Simulation summary

HSE06 + spin-orbit coupling run on PtAsP [P213, cubic] finished: undoped Seebeck coefficient at 600 K in the density-of-states scattering model = -430 uV/K, undoped Seebeck coefficient at 900 K in the density-of-states scattering model = -164 uV/K
HSE06 + spin-orbit coupling run on junction between InAlAs (In content 50%) and InAsP (P content 62.5%) grown on InP(001) finished: conduction band lineup (InAs0.375P0.625 measured from In0.5Al0.5As) = -0.403 eV, valence band lineup (In0.5Al0.5As measured from InAs0.375P0.625) = -0.071 eV, calculated bandgap of In0.5Al0.5As = 1.429 eV, calculated bandgap of InAs0.375P0.625 = 0.956 eV
r²SCAN+rVV10 run on glassy Hf21.4Zr14.8O46.6N17.2 (remark: a learned potential made the glass) finished: minimum thermal conductivity at 300 K (Cahill-Pohl model) = 0.96 W/mK, high-temperature limit of the Cahill-Pohl minimum thermal conductivity = 1.1 W/mK, longitudinal acoustic (LA) sound velocity v_LA = 5.20 km s⁻¹, shear wave velocity = 2.70 km s⁻¹
DFT (PBEsol) run on Ba2Sc2P2C [I4/mmm, tetragonal] finished: frequency of the lowest Γ-point optical mode (negative values denote imaginary frequencies) = 76.12 cm-1
r²SCAN+rVV10 run on ZnC2O4 [P21/c] finished: modulus of elasticity in shear = 40 GPa, elastic modulus = 98 GPa
r2SCAN meta-GGA run on CaLa4Ir [P21/m] finished: nearest-neighbour La–Ir distance = 2.86 Å, nearest-neighbour Ca–La distance = 3.60 Å
HSE06 hybrid DFT run on Ba2ReO5(OH) [Cm] finished: calculated smallest direct gap = 4.01 eV, calculated E_gap with SO coupling = 3.87 eV, calculated E_g^dir (with SOC) = 3.97 eV
r²SCAN+rVV10 run on RbLiMnTe2 [I-4m2, tetragonal] finished: largest sphere-integrated spin magnetic moment = 4.31 Bohr magnetons